Computed values

r²SCAN run on InGaTe5 (I-4) finished: cell volume V = 481.8 Å³, number of atoms in the cell = 14, volume per atom = 34.41 Å³
r²SCAN run on NaAgPtF6 (P312, #149) finished: cell volume = 134.6 Å³, number of formula units Z = 1
PBEsol run on Ag2AuSF2 (C2/c, #15) finished: volume of the unit cell (Z = 4) = 394.5 Å³
r²SCAN run on HfTi2N2 (Immm, #71) finished: cell volume = 123.0 Å³, number of atoms in the cell = 10
r²SCAN run on MgAl2Se2S2 (P-4) finished: cell volume V = 332.0 Å³, number of formula units Z = 2, volume per atom = 23.71 Å³
r²SCAN run on Ti2Te (C2/m, #12) finished: unit-cell volume (24 atoms) = 496.6 Å³, volume per atom = 20.69 Å³
r²SCAN run on BaNb2P2 (I4/mmm, #139) finished: volume of the conventional unit cell = 223.5 Å³, number of formula units Z = 2
PET-OMAD-S (machine-learned potential) run on purple plague (AuAl2) (Fm-3m) finished: unit cell volume = 216.5 Å³, number of formula units Z = 4
r²SCAN run on LaPtAsO (P4/nmm, #129) finished: volume of the unit cell = 150.1 Å³, number of formula units Z = 2
r²SCAN run on LiSrBr3 (R3c, #161) finished: volume of the conventional unit cell (hexagonal axes, Z = 6) = 903.0 Å³, volume per atom = 30.10 Å³
r²SCAN run on Sn5Se6 (C2/m, #12) finished: unit cell volume = 609.1 Å³, number of atoms in the cell = 22, volume per atom = 27.69 Å³
r²SCAN run on Mg2Cd3S5 (I-4m2) finished: cell volume V = 485.1 Å³, number of atoms in the cell = 20